First-principles data

Q: What does r2SCAN+rVV10 shifted to the HSE06 gap give for Sr3GeH2 (Cmcm)?
A: The RI (long-wavelength limit) is 3.27, the ε<sub>inf</sub> is 10.7, the refractive index at 589 nm is 3.33, the Δn (long-wavelength limit) is 0.210, the 589 nm birefringence is 1.759 and the direct optical absorption onset E<sub>onset</sub> at 1 μm⁻¹ is 0.90 eV.

Q: What does r2SCAN+rVV10 shifted to the HSE06 gap give for C13H11ClO3S (P-1)?
A: The RI (long-wavelength limit) is 1.77, the ε<sub>inf</sub> is 3.12, the refractive index at 589 nm is 1.81, the Δn (long-wavelength limit) is 0.278, the 589 nm birefringence is 0.307 and the Abbe's number is 24.

Q: What does r2SCAN shifted to the HSE06 gap give for BaHfH<sub>6</sub> (P2/c, no. 13)?
A: The RI (long-wavelength limit) is 2.19, the ε<sub>inf</sub> is 4.78, the refractive index at 589 nm is 2.28, the Δn (long-wavelength limit) is 0.134, the 589 nm birefringence is 0.171 and the Abbe's number is 17.

Task: estimate the r2SCAN+rVV10 shifted to the HSE06 gap result for K<sub>2</sub>CaThSe<sub>4</sub> (P2/m, no. 10).
Answer: RI (long-wavelength limit) 2.22, ε<sub>inf</sub> 4.94, refractive index at 589 nm 2.35, Δn (long-wavelength limit) 0.118, 589 nm birefringence 0.153 and Abbe's number 12

Q: What does r2SCAN shifted to the HSE06 gap give for Ba<sub>2</sub>LaZn<sub>2</sub>TaO<sub>8</sub> (P4/mmm, no. 123)?
A: The RI (long-wavelength limit) is 2.08, the ε<sub>inf</sub> is 4.32, the refractive index at 589 nm is 2.13, the Δn (long-wavelength limit) is 0.029, the 589 nm birefringence is 0.028 and the direct optical absorption onset E<sub>onset</sub> at 1 μm⁻¹ is 4.08 eV.

Q: What does r2SCAN+U+rVV10 shifted to the HSE06 gap give for CdMnI<sub>4</sub> (C2/m, no. 12)?
A: The RI (long-wavelength limit) is 2.21, the ε<sub>inf</sub> is 4.87, the refractive index at 589 nm is 2.31, the Δn (long-wavelength limit) is 0.049, the 589 nm birefringence is 0.060 and the Abbe's number is 16.

Task: estimate the r2SCAN+rVV10 shifted to the HSE06 gap result for C18H18N2 (P-1).
Answer: RI (long-wavelength limit) 1.83, ε<sub>inf</sub> 3.33, refractive index at 589 nm 1.90, Δn (long-wavelength limit) 0.440, 589 nm birefringence 0.537 and Abbe's number 14

Task: estimate the r2SCAN+U shifted to the HSE06 gap result for PrMnGeO<sub>5</sub> (P-1, no. 2).
Answer: RI (long-wavelength limit) 1.98, ε<sub>inf</sub> 3.93, refractive index at 589 nm 2.03, Δn (long-wavelength limit) 0.175, 589 nm birefringence 0.211 and Abbe's number 25

Q: What does r2SCAN+rVV10 shifted to the HSE06 gap give for C<sub>9</sub>H<sub>12</sub>N<sub>4</sub>S (P-1, no. 2)?
A: The RI (long-wavelength limit) is 1.90, the ε<sub>inf</sub> is 3.60, the refractive index at 589 nm is 2.00, the Δn (long-wavelength limit) is 0.566, the 589 nm birefringence is 0.728 and the Abbe's number is 9.9.

Q: What does r2SCAN+rVV10 shifted to the HSE06 gap give for K<sub>2</sub>Sc<sub>2</sub>NpSe<sub>6</sub> (C2/m, no. 12)?
A: The RI (long-wavelength limit) is 2.36, the ε<sub>inf</sub> is 5.58, the refractive index at 589 nm is 2.56, the Δn (long-wavelength limit) is 0.254, the 589 nm birefringence is 0.384 and the direct optical absorption onset E<sub>onset</sub> at 1 μm⁻¹ is 2.59 eV.

Task: estimate the r2SCAN shifted to the HSE06 gap result for B1 Cl2 K1 O3 Zn2 (R32, rhombohedral).
Answer: RI (long-wavelength limit) 1.55, ε<sub>inf</sub> 2.40, refractive index at 589 nm 1.56, Δn (long-wavelength limit) 0.017, 589 nm birefringence 0.019 and Abbe's number 54

Q: What does r2SCAN+rVV10 shifted to the HSE06 gap give for Cs<sub>2</sub>KUTe<sub>4</sub> (P2/m, no. 10)?
A: The RI (long-wavelength limit) is 2.52, the ε<sub>inf</sub> is 6.36, the refractive index at 589 nm is 2.52, the Δn (long-wavelength limit) is 0.368, the 589 nm birefringence is 0.528 and the direct optical absorption onset E<sub>onset</sub> at 1 μm⁻¹ is 1.11 eV.

Q: What does r2SCAN+rVV10 shifted to the HSE06 gap give for C<sub>12</sub>H<sub>18</sub>CdN<sub>10</sub>O<sub>10</sub>P<sub>2</sub> (P-1, no. 2)?
A: The RI (long-wavelength limit) is 1.73, the ε<sub>inf</sub> is 2.98, the refractive index at 589 nm is 1.77, the Δn (long-wavelength limit) is 0.369, the 589 nm birefringence is 0.423 and the Abbe's number is 23.

Task: estimate the r2SCAN shifted to the HSE06 gap + spin-orbit coupling result for K<sub>5</sub>NpS<sub>6</sub> (C2/m, no. 12).
Answer: RI (long-wavelength limit) 2.19, ε<sub>inf</sub> 4.78, refractive index at 589 nm 2.30, Δn (long-wavelength limit) 0.018, 589 nm birefringence 0.036 and direct optical absorption onset E<sub>onset</sub> at 1 μm⁻¹ 1.71 eV

Q: What does r2SCAN+rVV10 shifted to the HSE06 gap give for Er2SiAt2 (P-3m1)?
A: The RI (long-wavelength limit) is 3.47, the ε<sub>inf</sub> is 12.1, the refractive index at 589 nm is 2.36, the Δn (long-wavelength limit) is 0.849, the 589 nm birefringence is 1.313 and the direct optical absorption onset E<sub>onset</sub> at 1 μm⁻¹ is 0.92 eV.

Task: estimate the r2SCAN+rVV10 shifted to the HSE06 gap result for Ag2MgCl6 (P21/c).
Answer: RI (long-wavelength limit) 2.92, ε<sub>inf</sub> 8.54, Δn (long-wavelength limit) 1.338, 589 nm birefringence 1.269 and direct optical absorption onset E<sub>onset</sub> at 1 μm⁻¹ 1.38 eV

Q: What does r2SCAN shifted to the HSE06 gap give for KAmO4 (C2/c)?
A: The RI (long-wavelength limit) is 2.46, the ε<sub>inf</sub> is 6.06, the refractive index at 589 nm is 2.77, the Δn (long-wavelength limit) is 0.371, the 589 nm birefringence is 0.633 and the direct optical absorption onset E<sub>onset</sub> at 1 μm⁻¹ is 1.43 eV.

Task: estimate the r2SCAN shifted to the HSE06 gap + spin-orbit coupling result for Lu<sub>2</sub>Te<sub>3</sub> (Fddd, no. 70).
Answer: RI (long-wavelength limit) 2.95, ε<sub>inf</sub> 8.67, refractive index at 589 nm 3.75, Δn (long-wavelength limit) 0.011, 589 nm birefringence 0.015 and direct optical absorption onset E<sub>onset</sub> at 1 μm⁻¹ 1.90 eV

Q: What does r2SCAN shifted to the HSE06 gap give for BaTi<sub>2</sub>TeO<sub>8</sub> (C2/m, no. 12)?
A: The RI (long-wavelength limit) is 1.82, the ε<sub>inf</sub> is 3.33, the refractive index at 589 nm is 1.86, the Δn (long-wavelength limit) is 0.145, the 589 nm birefringence is 0.155 and the Abbe's number is 37.

Q: What does r2SCAN+rVV10 shifted to the HSE06 gap give for C16H18Cl2N2Pd (P-1)?
A: The RI (long-wavelength limit) is 1.84, the ε<sub>inf</sub> is 3.37, the refractive index at 589 nm is 1.90, the Δn (long-wavelength limit) is 0.295, the 589 nm birefringence is 0.357 and the Abbe's number is 16.

Q: What does r2SCAN shifted to the HSE06 gap give for K<sub>4</sub>MgNp<sub>3</sub>O<sub>12</sub> (Im-3m, no. 229)?
A: The RI (long-wavelength limit) is 2.02, the ε<sub>inf</sub> is 4.09, the refractive index at 589 nm is 2.08, the Abbe's number is 24, the direct optical absorption onset E<sub>onset</sub> at 1 μm⁻¹ is 4.49 eV and the calculated onset–gap separation (E<sub>onset</sub> − E<sub>gap</sub>) is 0.82 eV.

Task: estimate the r2SCAN+rVV10 shifted to the HSE06 gap result for CsRbNaSb (P-3m1).
Answer: RI (long-wavelength limit) 2.57, ε<sub>inf</sub> 6.62, refractive index at 589 nm 3.11, Δn (long-wavelength limit) 0.077, 589 nm birefringence 0.065 and direct optical absorption onset E<sub>onset</sub> at 1 μm⁻¹ 1.24 eV

Q: What does r2SCAN+rVV10 shifted to the HSE06 gap give for PtF5 (C2/c)?
A: The RI (long-wavelength limit) is 2.11, the ε<sub>inf</sub> is 4.44, the refractive index at 589 nm is 2.63, the Δn (long-wavelength limit) is 0.130, the 589 nm birefringence is 0.184 and the direct optical absorption onset E<sub>onset</sub> at 1 μm⁻¹ is 2.11 eV.

Q: What does r2SCAN+U shifted to the HSE06 gap give for Mn<sub>4</sub>(P<sub>4</sub>O<sub>13</sub>)(PO<sub>4</sub>)(P<sub>2</sub>O<sub>7</sub>) (P-1, no. 2)?
A: The RI (long-wavelength limit) is 1.83, the ε<sub>inf</sub> is 3.34, the refractive index at 589 nm is 1.97, the Δn (long-wavelength limit) is 0.103, the 589 nm birefringence is 0.183 and the direct optical absorption onset E<sub>onset</sub> at 1 μm⁻¹ is 2.20 eV.